Simulation summary

[r²SCAN + spin-orbit coupling] lutetium pyrogermanate (C2/m), electron carriers: S (900 K, doping 1e+18 cm⁻³) = -524 μV K⁻¹, S (900 K, doping 1e+19 cm⁻³) = -328 μV K⁻¹, S (900 K, doping 1e+20 cm⁻³) = -148 μV K⁻¹
[r2SCAN meta-GGA] InPd₂Y₆ (Immm): number of 5p electrons per indium atom in filled states = 2.6, In 5p-band center vs. E_F (occupied states) = -1.78 eV
[HSE06 hybrid DFT] K2TlGaO4 (I-4): theoretical direct gap E_g^dir = 2.80 eV, theoretical electronic band gap E_g with SOC included = 2.80 eV
[r²SCAN + spin-orbit coupling] MgAg₂SiSe₃S (Cm), electron carriers: S (300 K, doping 1e+18 cm⁻³) = -284 μV K⁻¹, S (300 K, doping 1e+19 cm⁻³) = -115 μV K⁻¹, S (300 K, doping 1e+20 cm⁻³) = -31 μV K⁻¹
[HSE06 hybrid DFT] B3 aluminum arsenide, Si_Al: μ_spin(q = +1) = 0 Bohr magnetons
[r2SCAN meta-GGA] AlScY₂O₆ (P2₁/c): F_vib including zero-point energy at 50 K = 69 meV/atom, F_vib including zero-point energy at 100 K = 68 meV/atom, F_vib including zero-point energy at 200 K = 61 meV/atom, F_vib including zero-point energy at 298 K = 47 meV/atom, F_vib including zero-point energy at 600 K = -32 meV/atom, F_vib including zero-point energy at 1000 K = -191 meV/atom
[HSE06 hybrid DFT] ordered MgS₀.₂₅Se₀.₅Te₀.₂₅ (C222), uniaxial strain ε = -0.8% along [001]: theoretical minimum direct band gap = 3.255 eV
[r²SCAN + spin-orbit coupling] InAuSe₂ (I4̄2m), electron carriers: peak τ-scaled power factor σS²/τ at room temperature = 6.5 ×10¹⁰ W/(m K² s), peak τ-scaled power factor σS²/τ at 600 K = 19 ×10¹⁰ W/(m K² s), peak τ-scaled power factor σS²/τ at 900 K = 32 ×10¹⁰ W/(m K² s)